{"formula": "TiW4Si10", "sg": "I4/mmm", "xc": "r²SCAN", "V_zz at the Ti nucleus [×10²¹ V/m²]": -0.59, "titanium electric field gradient (EFG) asymmetry parameter": 0.00, "absolute value of eQV_zz/h at the titanium nucleus [MHz]": 3.50, "highest Ti NQR frequency [MHz]": 0.749}
{"formula": "wurtzite boron phosphide", "experiment": "BP (cubic, F-43m): formation enthalpy = -29 kcal/mol (295 K, from violet phosphorus)", "xc": "r²SCAN", "formation energy from the elements [eV atom⁻¹]": -0.47}
{"formula": "AuIn5Te8", "sg": "C2", "case": "(001) surface, Te termination above AuIn and, on the other side, InTe2 termination above Te", "xc": "r2SCAN+rVV10", "mean surface energy γ [J/m^2]": 0.42, "average isotropic surface stress (positive = tensile) [N/m]": 0.1}
{"formula": "BaAl2Se4", "sg": "I4/m", "xc": "r2SCAN+rVV10", "first-neighbor distance r(Al–Se) [Å]": 2.39, "first-neighbor distance r(Ba–Se) [Å]": 3.34}
{"formula": "Be3Mn4Si3O12Se", "sg": "P-43n", "xc": "r2SCAN+U", "hydrostatic pressure coefficient of the energy gap [meV/GPa]": 18.4, "theoretical dE_g/d ln V [eV]": -2.22, "theoretical change in the smallest direct energy gap per unit volumetric strain [eV]": -2.37, "volume scaling exponent of the magnetic moment": 0.07, "bulk modulus under hydrostatic loading [GPa]": 121}
{"formula": "AgGa3Al4", "sg": "Imm2", "xc": "r²SCAN", "Drude plasma energy ħΩ_p [eV]": 8.11, "square root of the mean-square Fermi velocity [×10⁵ m/s]": 11.4, "λ × ρ_0 [×10⁻¹⁶ Ω m²]": 9.02, "lowest plasma frequency ω_p [eV]": 7.98, "largest principal value of ω_p [eV]": 8.35, "ρ × λ (best axis) [×10⁻¹⁶ Ω m²]": 8.73}
{"formula": "ferroelectric lithium tantalate", "xc": "r²SCAN", "remark": "without LO-TO splitting", "highest-frequency Γ mode without LO–TO splitting [cm⁻¹]": 918}
{"formula": "Al2GeTe", "sg": "I-42d", "xc": "r²SCAN", "density [g/cc]": 3.94, "energy relative to competing phases [meV/atom]": -5, "cohesion energy [eV atom⁻¹]": 3.60}
{"formula": "amorphous zirconium-tantalum-nickel (59 at.% Zr, 34 at.% Ta and 7 at.% Ni)", "xc": "r²SCAN", "remark": "a learned potential made the glass", "harmonic vibrational heat capacity per unit mass at 100 K [J/(g K)]": 0.157, "harmonic vibrational heat capacity per unit mass at 150 K [J/(g K)]": 0.182, "harmonic vibrational heat capacity per unit mass at 200 K [J/(g K)]": 0.193, "harmonic vibrational heat capacity per unit mass at 250 K [J/(g K)]": 0.199, "harmonic vibrational heat capacity per unit mass at 300 K [J/(g K)]": 0.202, "harmonic vibrational heat capacity per unit mass at 400 K [J/(g K)]": 0.205}
{"formula": "LiTaIrIn", "sg": "F-43m", "xc": "GGA-PBEsol", "hole effective mass (harmonic mean over directions) [m_0]": 0.317, "G_H [GPa]": 82.39, "VRH Young's modulus [GPa]": 214.3, "stiffness matrix element C11 [GPa]": 247.0, "stiffness matrix element C12 [GPa]": 144.9}
{"formula": "Ba3Pa2As2O5", "sg": "I4/mmm", "xc": "r2SCAN+SOC", "spin-orbit-induced spin splitting in the valence band [meV]": 0.00, "spin-splitting parameter α of the valence band [eV Å]": 0.00, "conduction-electron spin splitting [meV]": 0.00, "SOC-induced spin-splitting parameter α (conduction band) [eV Å]": 0.00}
{"formula": "AgInO(SeO4)", "sg": "C2/c", "xc": "r²SCAN", "splitting of the top two valence bands [eV]": 0.28}
{"formula": "Ca3BiTe4", "sg": "I4/mmm", "xc": "r2SCAN+rVV10", "remark": "metallic, and in good metals electrons carry most of the heat", "Pugh's ratio B/G": 2.08, "longitudinal wave velocity [km s⁻¹]": 3.70, "S-wave velocity V_S [km s⁻¹]": 2.00, "average elastic wave velocity v_m [km s⁻¹]": 2.24, "Debye temperature (Θ_D) [K]": 208, "minimal lattice thermal conductivity (k_min) [W/m-K]": 0.42}
{"formula": "PtZn2Ga8", "sg": "C2/m", "xc": "r²SCAN", "formation energy from the elements [eV atom⁻¹]": -0.08}
{"formula": "Cu2ZnI4", "sg": "I-42m", "xc": "r2SCAN+D3(BJ)-ATM", "lowest optical phonon frequency at Γ (imaginary shown as negative) [cm⁻¹]": 52.15, "mean high-frequency relative permittivity": 5.108, "directionally averaged long-wavelength refractive index": 2.260, "linear birefringence (e-ray index minus o-ray index)": 0.013}
{"formula": "LaAsO4", "sg": "I41/a", "case": "As vacancy, in the growth that favours it most", "xc": "r2SCAN with HSE06 band edges", "remark": "further charges may be stable", "defect formation energy with E_F halfway between the VBM and CBM [eV]": 5.67}